With r²SCAN, we obtain for monoclinic Na3CaCe2S6 [C2/m, monoclinic] an energy above hull of 0.0 meV/atom, a cohesive energy of 4.60 eV/atom, a states at Fermi level of 0.89 per eV per atom, an unenhanced Sommerfeld coefficient of 25.2 mJ/(mol K²) and a density of 3.38 g/cm³. With r²SCAN, we obtain for tetragonal AgAu2Zn [P4/mmm, tetragonal] an energy above hull of 0.0 meV/atom, a cohesive energy of 2.96 eV/atom, a states at Fermi level of 0.25 per eV per atom, an unenhanced Sommerfeld coefficient of 2.40 mJ/(mol K²), a density of 14.26 g/cm³ and a formation energy with spin-orbit coupling of -0.164 eV/atom. With r2SCAN+rVV10, we obtain for Ba3BiAs [Cmmm] an energy above hull of 98 meV/atom, a cohesive energy of 3.63 eV/atom, a states at Fermi level of 0.014 per eV per atom, an unenhanced Sommerfeld coefficient of 0.15 mJ/(mol K²), a density of 5.29 g/cm³ and a formation energy with spin-orbit coupling of -1.172 eV/atom. With r²SCAN, we obtain for orthorhombic BaMg6 [Pnma, orthorhombic] an energy above hull of 28 meV/atom, a cohesive energy of 1.80 eV/atom, a states at Fermi level of 0.45 per eV per atom, an unenhanced Sommerfeld coefficient of 7.35 mJ/(mol K²) and a density of 2.42 g/cm³. Calculations on SrIn2Sn2 [I4/mmm] with r²SCAN yield an energy above hull of 72 meV/atom, a cohesive energy of 2.94 eV/atom, a states at Fermi level of 0.36 per eV per atom, an unenhanced Sommerfeld coefficient of 4.30 mJ/(mol K²), a density of 6.02 g/cm³ and a formation energy with spin-orbit coupling of -0.320 eV/atom. With r²SCAN, we obtain for monoclinic Au6ZnGa2 [C2/m, monoclinic] an energy above hull of 58 meV/atom, a cohesive energy of 3.19 eV/atom, a states at Fermi level of 0.27 per eV per atom, an unenhanced Sommerfeld coefficient of 5.85 mJ/(mol K²), a density of 14.42 g/cm³ and a formation energy with spin-orbit coupling of -0.114 eV/atom. Calculations on orthorhombic ScHf3N [Pmn2_1, orthorhombic] with r²SCAN yield an energy above hull of 73 meV/atom, a cohesive energy of 6.39 eV/atom, a states at Fermi level of 0.68 per eV per atom, an unenhanced Sommerfeld coefficient of 8.05 mJ/(mol K²), a density of 10.57 g/cm³ and a formation energy with spin-orbit coupling of -0.809 eV/atom. With r²SCAN, we obtain for tetragonal HfPt5Si [P4/mmm, tetragonal] an energy above hull of 0.0 meV/atom, a cohesive energy of 6.67 eV/atom, a states at Fermi level of 0.15 per eV per atom, an unenhanced Sommerfeld coefficient of 2.38 mJ/(mol K²), a density of 17.75 g/cm³ and a formation energy with spin-orbit coupling of -0.997 eV/atom. With r²SCAN, we obtain for monoclinic VFePt3 [C2/c, monoclinic] an energy above hull of 38 meV/atom, a cohesive energy of 5.75 eV/atom, a states at Fermi level of 0.73 per eV per atom, an unenhanced Sommerfeld coefficient of 8.65 mJ/(mol K²), a density of 16 g/cm³ and a formation energy with spin-orbit coupling of -0.456 eV/atom. With r²SCAN, we obtain for tetragonal Ca2Ni3As4 [P4mm, tetragonal] an energy above hull of 24 meV/atom, a cohesive energy of 4.03 eV/atom, a states at Fermi level of 0.52 per eV per atom, an unenhanced Sommerfeld coefficient of 11.07 mJ/(mol K²) and a density of 5.83 g/cm³. With r2SCAN+U, we obtain for NiMnAsO6 [P-31c] an energy above hull of 84 meV/atom, a states at Fermi level of 0.38 per eV per atom, an unenhanced Sommerfeld coefficient of 8.01 mJ/(mol K²) and a density of 5.46 g/cm³. With r²SCAN, we obtain for monoclinic Mg3Ag2Ga4 [C2/m, monoclinic] an energy above hull of 26 meV/atom, a cohesive energy of 2.60 eV/atom, a states at Fermi level of 0.27 per eV per atom, an unenhanced Sommerfeld coefficient of 5.76 mJ/(mol K²) and a density of 5.67 g/cm³.